By experiment, one obtains for HoPO4 (zircon, I41/amd, 24 atoms per cell) a unit cell volume of 287.2 Å³.
Measurements on HoCuAl (ZrNiAl type, P-62m, 9 atoms per cell) yield a unit cell volume of 170.2 Å³.